{"compound": "hexagonal Se₄V₃", "space_group": "No. 176", "method": "r²SCAN", "unit cell volume [Å³]": 266.6, "number of atoms in the cell": 14, "volume per atom [Å³]": 19.04}